{"formula": "SrZnBi2 intermetallic", "sg": "I4/mmm", "case": "(1 0 3) face, Bi-terminated, with Zn beneath and, on the other side, Bi-terminated, with Bi and Zn beneath", "xc": "r²SCAN+rVV10", "mean surface energy γ [J/m²]": 0.66, "azimuthally averaged mean surface stress (tensile > 0) [N/m]": 0.5}
{"formula": "In3AsTe3(2 0 -1) surface", "sg": "Cm", "case": "Te-terminated, with In beneath and, on the other side, In-terminated, with As beneath", "xc": "r²SCAN+rVV10", "mean surface energy γ [J/m²]": 0.50, "azimuthally averaged mean surface stress (tensile > 0) [N/m]": 0.1}